Simulation summary

Q: What does DFT-r2SCAN give for Hf2Ti3C4 (C2/m)?
A: The principal component of the electric field gradient at the hafnium site is -19.9 ×10²¹ V/m², the (Vxx − Vyy)/Vzz at the Hf site is 0.55, the Hf NQCC (absolute value) is 1622 MHz and the highest nuclear quadrupole resonance frequency of hafnium is 336 MHz.